Calculations on Zr2Pt2Zn (#127) with r²SCAN yield a computed band gap of 0.00 eV.